Calculated properties

compound  space group  system  method  remark  photon energy at α = 1 × 10⁴ cm⁻¹ [eV]
sodium palladium bromide Na₂PdBr₅  P1̄, triclinic  gap: HSE06, wavelength: 589, thickness: 500  r2SCAN+rVV10 with independent particles and HSE06's gap, where absorption reaches 1 per μm  by direct transitions alone, 0.15 eV above the indirect gap  1.03
barium calcium niobium oxide BaCaNb₄O₈  P2₁/m, monoclinic  gap: HSE06, wavelength: 589, thickness: 500  r2SCAN with independent particles and HSE06's gap, where absorption reaches 1 per μm  by direct transitions alone, 0.11 eV above the indirect gap  1.66
SnP₂Se₆  R3, rhombohedral  -  an independent-particle absorption spectrum (r2SCAN, shifted to HSE06's gap)  by direct transitions alone, 0.27 eV above the indirect gap  1.44
potassium cadmium oxide K₂CdO₂  Pbcn, orthorhombic  -  r2SCAN with independent particles and HSE06's gap, where absorption reaches 1 per μm  by direct transitions alone, 0.11 eV above the indirect gap  2.84
Hg₇Sb₂OF₁₄  P1, triclinic  -  r2SCAN with independent particles and HSE06's gap, where absorption reaches 1 per μm  by direct transitions alone, 0.02 eV above the indirect gap  2.88
wurtzite zinc oxide  -  -  r2SCAN+rVV10 with independent particles and HSE06's gap, where absorption reaches 1 per μm  -  2.57
Ga₂B₃P₅O₂₀  C2, monoclinic  gap: HSE06, wavelength: 589, thickness: 500  r2SCAN with independent particles and HSE06's gap, where absorption reaches 1 per μm  by direct transitions alone, 0.40 eV above the indirect gap  8.07
Zn₂GeSe₂S₂  Fmm2, orthorhombic  -  r2SCAN with independent particles and HSE06's gap, where absorption reaches 1 per μm  -  3.10
LiSbTe₂  R3̄m, rhombohedral  gap: HSE06, wavelength: 589, thickness: 500  r2SCAN+rVV10 with independent particles and HSE06's gap, where absorption reaches 1 per μm  by direct transitions alone, 0.27 eV above the indirect gap  1.39
ordered Sc₂I₁.₅Cl₁.₅  Cm, monoclinic  gap: HSE06, wavelength: 589, thickness: 500  r2SCAN+rVV10 with independent particles and HSE06's gap, where absorption reaches 1 per μm  by direct transitions alone, 0.20 eV above the indirect gap  1.06
indium tin fluoride InSnF₃  P4mm, tetragonal  gap: HSE06, wavelength: 589, thickness: 500  r2SCAN with independent particles and HSE06's gap, where absorption reaches 1 per μm  by direct transitions alone, 0.45 eV above the indirect gap  4.35
Cs₃BAs₂  C2/c, monoclinic  -  r2SCAN+rVV10 with independent particles and HSE06's gap, where absorption reaches 1 per μm  by direct transitions alone, 0.10 eV above the indirect gap  2.40